{"compound": "Sc3Ti4N8", "space_group": "R-3m", "system": "double counting: following, bands: r2scan, kelvin: 600, wavelength: 5000", "method": "r2SCAN+DMFT at 600 K with no U on the anions", "paramagnet's gap in DMFT's optics [eV]": 0.0, "reflectance at 5000 nm by DMFT [%]": 94, "absorption coefficient at 5000 nm by DMFT [per μm]": 34.6, "weight of the conductivity under 0.5 eV by DMFT, as a share of the bands' [%]": 97, "solar absorptance of a flat surface by DMFT [%]": 66, "daylight transmittance of a metal's 10 nm film by DMFT [%]": 55}
{"compound": "Ti4Si2N7", "space_group": "P-3m1", "system": "double counting: following, kelvin: 600, wavelength: 555", "method": "r2SCAN+DMFT at 600 K with no U on the anions", "paramagnet's gap in DMFT's optics [eV]": 0.0, "reflectance at 555 nm by DMFT [%]": 9, "absorption coefficient at 555 nm by DMFT [per μm]": 12.9, "weight of the conductivity under 0.5 eV by DMFT, as a share of the bands' [%]": 91, "solar absorptance of a metal's flat surface by DMFT [%]": 50, "daylight transmittance of a metal's 10 nm film by DMFT [%]": 82}